DFT results

| formula | space group | method | result |
|---|---|---|---|
| Ba3AgI2 | C2/m | r2SCAN+rVV10 | conventional cell volume (24 atoms) 1016 Å³ |
| Cs2VOF5 | I4mm | PET-OMAD-S (machine-learned potential) | cell volume V 354.0 Å³; number of formula units Z 2 |
| LiCuO | I4/mmm | DFT-r2SCAN | unit cell volume 269.5 Å³; number of atoms in the cell 24 |
| CdBe2STe2 | C222 | HISS | cell volume (Z = 2) 252.7 Å³ |
| Sc4B3Bi | P-6m2 | DFT-r2SCAN | cell volume V (80 atoms) 1330 Å³ |
| Fe3Co3Pd | I4mm | EAM (force field) | volume of the conventional unit cell (14 atoms) 165.0 Å³; volume per atom 11.79 Å³ |
| HfZr2NbO8 | Cm | DFT-r2SCAN | unit cell volume 334.8 Å³; number of atoms in the cell 24 |
| ordered Mg0.5Cd0.5S | P-4m2 | DFT-HSE06 | unit cell volume 96.14 Å³; number of atoms in the cell 4; volume per atom 24.03 Å³ |
| NaCe2N3 | Immm | DFT-r2SCAN | volume of the conventional unit cell (12 atoms) 187.2 Å³; volume per atom 15.60 Å³ |
| Sr2In2AlPb | P3m1 | DFT-PBE | unit-cell volume (Z = 1) 184.7 Å³; volume per atom 30.79 Å³ |
| Ba4Pd3Ga | Pmm2 | DFT-r2SCAN | cell volume (8 atoms) 258.5 Å³; volume per atom 32.31 Å³ |
| Pb2CdTe3 | P-3m1 | DFT-PBEsol | unit cell volume (Z = 1) 187.1 Å³ |
| NiAu2GeO4 | P2/m | r2SCAN+U | conventional cell volume 95.36 Å³; number of formula units Z 1; volume per atom 11.92 Å³ |
| HfTaNi6 | P-6m2 | PET-OMat-S (machine-learned potential) | cell volume V (Z = 1) 100.2 Å³; volume per atom 12.52 Å³ |
| TiZr2O6 | C222 | optB88-vdW | conventional cell volume (18 atoms) 421.1 Å³; volume per atom 23.39 Å³ |
| NaBaAgPbSe4 | I-4 | r2SCAN+rVV10 | volume of the unit cell 466.1 Å³; number of atoms in the cell 16; volume per atom 29.13 Å³ |
| Mg2CdI6 | C2/m | r2SCAN+D4 | cell volume V 641.5 Å³; number of atoms in the cell 18 |
| LiBF4 | P3_121 | DFT-r2SCAN | unit cell volume 218.9 Å³; number of atoms in the cell 18 |
| BaAg2ZnSb | Imm2 | DFT-r2SCAN | unit cell volume (10 atoms) 250.8 Å³ |
| Pb4SnS5 | R-3m | PET-OMAD-S (machine-learned potential) | cell volume V (hexagonal axes) 758.9 Å³; number of atoms in the cell 30; volume per atom 25.30 Å³ |
| SnO2 | P6_222 | rigid-ion Morse (force field) | cell volume V (9 atoms) 216.3 Å³ |
| Mg3NbPd12 | P4/mmm | DFT-r2SCAN | unit-cell volume (Z = 1) 243.5 Å³ |
| GaAl2B3N6 | Amm2 | PET-OMAD-S+D3(BJ) (machine-learned potential) | conventional cell volume (Z = 2) 225.4 Å³; volume per atom 9.390 Å³ |
| double perovskite Cs2AgInF6 | Fm-3m | DFT-PBEsol | cell volume V (Z = 4) 732.3 Å³ |